First-principles data

| compound | space group | theory | unit cell volume [Å³] | number of atoms in the cell |
|---|---|---|---|---|
| Cd<sub>3</sub>Zn<sub>3</sub>Se<sub>5</sub>Te | P3m1, #156 | Stillinger-Weber (force field) | 312.3 | 12 |